Calculated properties

crystal; space group; method; result
NiAs-type PV; P63/mmc, No. 194; PBE; "conventional cell volume 53.40 Å³; number of atoms in the cell 4"
Pt3SnTe8; P-3m1, No. 164; r²SCAN+D3(BJ); "conventional cell volume 313.6 Å³; number of formula units Z 1"
Cu2NiS3SiTe; Cm, No. 8; PET-OMat-S (machine-learned potential); "conventional cell volume (16 atoms) 304.5 Å³; volume per atom 19.03 Å³"
AlB2NaO5; P1, No. 1; r²SCAN+rVV10; "conventional cell volume (Z = 1) 95.85 Å³; volume per atom 10.65 Å³"